Computed values

| crystal | space group | functional | shear modulus [GPa] | Young's modulus [GPa] |
|---|---|---|---|---|
| tetragonal MgZrZn2 | P4/mmm | r2SCAN+rVV10 | 56 | 140 |